We ran a photovoltaic cell's simulation (drift-diffusion, with HSE06's gap and AMSET on r²SCAN's bands) on rhombohedral RhSCl (#166) and found that its cell efficiency under the laser at 405 nm is 36.6 %, its fill factor under the laser at 405 nm is 86 %, its short-circuit current per watt under the laser at 405 nm is 327 mA/W and its open-circuit voltage under the laser at 405 nm is 1.30 V.